Within HSE06, Ti4Co2AlGa5 (I4mm, No. 107) (remark: doubtful) is found to have an enthalpy of mixing ΔH_mix from the P4/mmm end members Ti2CoAl3 and Ti2CoGa3 of -18.08 meV atom⁻¹.